Calculations on KSbSn2Te4 in C2/m with r²SCAN+rVV10 yield a net magnetisation of 0.00 μB per formula unit.
Calculations on As2Co2Nd in I4/mmm with r2SCAN (remark: 4f moments left out; the magnetic order is undecided) yield a net magnetisation of 1.86 μB per formula unit.
With r2SCAN, we obtain for NaO6ReSrTi in P4mm (remark: the magnetic order is undecided) a net magnetisation of 0.00 μB per formula unit.
Calculations on GeRa4Te2 in I-42d with r²SCAN+rVV10 yield a net magnetisation of 0.00 μB per formula unit.
With r²SCAN+rVV10, we obtain for AgBiPd2 in Pmma a net magnetisation of 0.00 μB per formula unit.
Calculations on Al2Co2Ni in R3m with PBEsol+SOC (remark: another spin order may be lower) yield a net magnetisation of 1.98 μB per formula unit.
With PBE+U, we obtain for Eu2Mn2Zn3Sb in Cmcm (remark: another spin order may be lower) a net magnetisation of 7.10 μB per formula unit.
Calculations on AsS4Sc5 in Immm with r2SCAN yield a net magnetisation of 0.00 μB per formula unit.
With r²SCAN+rVV10, we obtain for Ca3Pb3Sr2 in P6_3/mcm a net magnetisation of 0.00 μB per formula unit.
Calculations on F12Mn7S in P1 with r²SCAN+U+rVV10 yield a net magnetisation of 5.0 μB per formula unit.
Calculations on AsFeTe in P2_1/c with r2SCAN yield a net magnetisation of 0.00 μB per formula unit.
Calculations on Na14Co2O9 in P-3 with PBE+U (remark: another spin order may be lower) yield a net magnetisation of 6.0 μB per formula unit.
With HISS, we obtain for CeGeLi in P6_3/mmc (remark: another spin order may be lower) a net magnetisation of 1.01 μB per formula unit.
With r²SCAN+U+rVV10, we obtain for Bi3LaNi4O12 in P1 a net magnetisation of 0.00 μB per formula unit.
With LDA, we obtain for TaVS5 in Pmm2 a net magnetisation of 0.38 μB per formula unit.
With r2SCAN, we obtain for BNTi2 in Cm a net magnetisation of 0.00 μB per formula unit.